BiNbO₄ in C2/c by r2SCAN, harmonic, at constant volume -> harmonic heat capacity at 298 K by r2SCAN 118.8 J/(mol K) [measured: BiNbO4 (phase not stated): heat capacity 121.3 J/(mol K) (298.15 K)]